First-principles data

Calculations on K3Co(NO2)6 [Fm-3] with r2SCAN+U yield an energy above the convex hull of 97 meV per atom and a crystallographic density Dx of 2.64 g/cm3. In the lab, it shows a density of 2.64 g/cm³.
With r2SCAN+rVV10, we obtain for HgC12N6H8Br2 [P-1] an energy above the convex hull of 337 meV per atom, a cohesive energy Ec of 4.87 eV per atom, a crystallographic density Dx of 2.81 g/cm3 and a formation enthalpy with spin-orbit coupling of 0.083 eV per atom.
With r²SCAN, we obtain for Ba8Sr [Cmcm] an energy above the convex hull of 0.0 meV per atom, a cohesive energy Ec of 2.08 eV per atom and a crystallographic density Dx of 3.32 g/cm3.
With r2SCAN+rVV10, we obtain for C18H12Cl2N2O [P-1] an energy above the convex hull of 331 meV per atom, a cohesive energy Ec of 5.22 eV per atom and a crystallographic density Dx of 1.54 g/cm3.
With r2SCAN+U+rVV10, we obtain for Br6CuNa2Pd [P2_1/c, No. 14] an energy above the convex hull of 39 meV per atom and a crystallographic density Dx of 4.78 g/cm3.
Calculations on CsPb2GaCl8 [P-1] with r2SCAN+rVV10 yield an energy above the convex hull of 72 meV per atom, a cohesive energy Ec of 3.29 eV per atom, a crystallographic density Dx of 4.34 g/cm3 and a formation enthalpy with spin-orbit coupling of -1.531 eV per atom.
With r2SCAN+U, we obtain for F6NiPdZn [P-31c, No. 163] an energy above the convex hull of 18 meV per atom and a crystallographic density Dx of 5.26 g/cm3.
Calculations on Be8Fr6O11 [P-1, No. 2] with r²SCAN yield an energy above the convex hull of 34 meV per atom, a crystallographic density Dx of 6.09 g/cm3 and a formation enthalpy with spin-orbit coupling of -2.291 eV per atom.
Calculations on scandium arsenate (ScAsO4) [Cmcm, No. 63] with r²SCAN yield an energy above the convex hull of 38 meV per atom, a cohesive energy Ec of 5.48 eV per atom and a crystallographic density Dx of 3.99 g/cm3.
With r2SCAN+rVV10, we obtain for NaBrO2·3H2O [P-1, No. 2] an energy above the convex hull of 70 meV per atom, a cohesive energy Ec of 3.33 eV per atom and a crystallographic density Dx of 2.38 g/cm3.
With r²SCAN, we obtain for SrHf7O15 [P1] an energy above the convex hull of 79 meV per atom, a cohesive energy Ec of 7.56 eV per atom, a crystallographic density Dx of 9.49 g/cm3 and a formation enthalpy with spin-orbit coupling of -3.685 eV per atom.
Calculations on BaNa2O6Se2 [P-1, No. 2] with r²SCAN yield an energy above the convex hull of 65 meV per atom, a cohesive energy Ec of 4.12 eV per atom and a crystallographic density Dx of 3.90 g/cm3.